Computed values

At the DFT (r2SCAN) level, Ba<sub>2</sub>Ag<sub>6</sub>ZnGa [R-3m] shows a 4s-projected electron count per Ga site in the occupied bands of 1.5, an occupied Ga 4s band centre relative to E<sub>F</sub> of -6.79 eV, a 4p-projected electron count per Ga site in the occupied bands of 3.1 and an occupied Ga 4p band centre relative to E<sub>F</sub> of -2.50 eV.